Computed values

At the r2SCAN's bands fitted to HSE06's (with spin-orbit coupling) level, Bi₂SeS₂ in R3̄m shows a band gap of the bands used, in HSE06 with spin-orbit coupling of 0.62 eV.

At the r2SCAN + SOC level, MnPt₉Al₂ in P4/mmm shows an orbital moments (spins along a, Mn) of 0.020 μB.